Simulation summary

Compound; Space group; System; Functional; Lattice thermal conductivity within one 100 nm grain (a) [W/(m K)]; Lattice thermal conductivity within one 100 nm grain (b) [W/(m K)]; Lattice thermal conductivity within one 100 nm grain (c) [W/(m K)]
zinc hexafluorogermanate (ZnGeF₆); P3̄1c, No. 163; calculated at 300 K; r2SCAN; 3.2; 3.2; 4.7
HgAl2S4; I-4; at 600 K; r2SCAN; 0.87; 0.87; 1.0
BiInS₃; Pnma, No. 62; calculated at 300 K; r²SCAN+rVV10; 0.88; 2.0; 0.65
Rb₂LiCoH₆; P3̄m1, No. 164; calculated at 300 K; r2SCAN; 2.0; 2.0; 5.4
Ga₂SiTe; I4̄2d, No. 122; calculated at 600 K; r²SCAN+rVV10; 3.4; 3.4; 2.7
Ba₃Sn₂; P4₃2₁2, No. 96; calculated at 300 K; r2SCAN; 0.59; 0.59; 0.56
Tb₂CuGe₄O₁₂; P1̄, No. 2; calculated at 300 K; r2SCAN; 2.8; 2.9; 2.8
Bi2IrO6; Pc; at 300 K; r2SCAN; 0.93; 2.1; 2.5
Cs₂Al₂O(AsO₄)₂; P1̄, No. 2; calculated at 300 K; r2SCAN; 1.3; 1.4; 0.69
K₄IrO₄; C2/m, No. 12; calculated at 300 K; r2SCAN; 1.1; 1.6; 1.3
Na₈UO₆; R3̄, No. 148; calculated at 300 K; r²SCAN+rVV10; 3.7; 3.7; 0.82
CuMg₁₄AlO₁₆; Pmmm, No. 47; calculated at 600 K; r2SCAN; 5.1; 4.3; 4.1
Ba₄HfS₆; R3̄c, No. 167; calculated at 600 K; r²SCAN+rVV10; 0.71; 0.71; 0.94
rubidium tetrathiomolybdate (Rb₂MoS₄); Pnma, No. 62; calculated at 300 K; r²SCAN+rVV10; 0.40; 0.50; 0.33
FeP3O11; C2/c; at 600 K; r²SCAN+U; 1.8; 0.83; 1.4
CaAl₂Ge₂O₈; P3̄, No. 147; calculated at 600 K; r2SCAN; 2.7; 2.7; 2.1
ordered BeSe₀.₅S₀.₅; P4̄m2, No. 115; calculated at 300 K; r2SCAN; 32; 32; 18
La₂HfO₅; C2/c, No. 15; calculated at 300 K; r2SCAN; 2.1; 2.2; 2.4
YMgScSe₄; Imma, No. 74; calculated at 300 K; r²SCAN+rVV10; 3.0; 3.1; 2.8
BaNd₂O₄; Pnma, No. 62; calculated at 300 K; r2SCAN; 1.7; 3.7; 1.5
V2SiO4; Pnma; at 600 K; r²SCAN+U; 4.6; 6.1; 7.9
Ba₃Mn₂ZrO₉; P6₃/mmc, No. 194; calculated at 600 K; r²SCAN+U; 2.4; 2.4; 2.7
ordered Sr₀.₅Ca₀.₅O; R3̄m, No. 166; calculated at 600 K; r2SCAN; 3.4; 3.4; 2.8
Cs₃LaY₂S₆; C2/m, No. 12; calculated at 300 K; r²SCAN+rVV10; 2.1; 2.0; 1.3